DFT results

BaMn$_{2}$(PO$_{4}$)$_{2}$ (space group I4$_{1}$/acd, tetragonal) / r2SCAN+U / largest spin moment within a sphere: 4.21 μB / mean spin splitting in the top 1 eV of filled states: 0.013 eV / mean spin splitting in the bottom 1 eV of empty states: 0.006 eV / best other order less best altermagnet: 0.5 meV per magnetic atom
ScTaAl$_{2}$ (space group P4/mmm, tetragonal) / r2SCAN meta-GGA / largest spin moment within a sphere: 0.36 μB
Cu$_{2}$CrTe$_{4}$ (space group I$\bar{4}$2m, tetragonal) / r2SCAN+rVV10 / largest spin moment within a sphere: 2.32 μB
AgScUSe$_{4}$ (space group Imma, orthorhombic) / r2SCAN+rVV10 / largest spin moment within a sphere: 2.01 μB
AlMoO(PO$_{4}$)$_{2}$ (space group P4/ncc, tetragonal) / r2SCAN+U / largest spin moment within a sphere: 0.43 μB / best other order less best altermagnet: 0.0 meV per magnetic atom
CsU(AsO$_{4}$)$_{2}$ (space group P$\bar{3}$m1, trigonal) / r2SCAN+U / largest spin moment within a sphere: 0.89 μB
Y6ZnAl (space group I4/mmm) / r2SCAN meta-GGA / largest spin moment within a sphere: 0.36 μB
Ni(BF4)F (space group C2/c) / r2SCAN+U / largest spin moment within a sphere: 1.74 μB / mean spin splitting in the top 1 eV of filled states: 0.012 eV / mean spin splitting in the bottom 1 eV of empty states: 0.024 eV / best other order less best altermagnet: 0.1 meV per magnetic atom